Calculated properties

Calculations on Sc2TaNbPd12 [I4/mmm] with SevenNet-0 (machine-learned potential) yield a cell volume V (32 atoms) of 507.0 Å³. With DFT (r2SCAN), we obtain for ullmannite-type BiIrSe a cell volume V (Z = 4) of 255.9 Å³. With DFT (r2SCAN), we obtain for BiLaNi [F-43m, no. 216] a cell volume V of 301.5 Å³, a number of formula units Z of 4 and a volume per atom of 25.13 Å³. With DFT (r2SCAN), we obtain for K3PtC2 [P-31m] a cell volume V (Z = 2) of 363.1 Å³ and a volume per atom of 30.26 Å³.